{"formula": "YCd2InS4", "sg": "P-3m1", "xc": "a calculation of effective masses (r²SCAN on HSE06's structure, without spin-orbit coupling)", "⟨mh*⟩ (r²SCAN) [mₑ]": 1.08, "electron density-of-states effective mass [mₑ]": 0.22, "minimum directional electron effective mass [mₑ]": 0.20, "heaviest principal electron mass [mₑ]": 0.32, "CB to CB+1 separation ΔE at the CBM k-point [eV]": 1.55, "hole density-of-states effective mass [mₑ]": 4.09}